Calculated properties

Formula  Symmetry  Method  r2SCAN+U BTE phonon MFP at 50% thermal conductivity accumulation at room temperature [nm]  Relative weight of four-phonon processes in the scattering of heat-conducting phonons at room temperature (r2SCAN+U Boltzmann transport) [%]
HfWO4  I4_1/amd  r²SCAN+U  24.2  4.9